Task: estimate the r2SCAN result for SrCa2Ni (space group C2/m).
Answer: elastic constant C46 2.4 GPa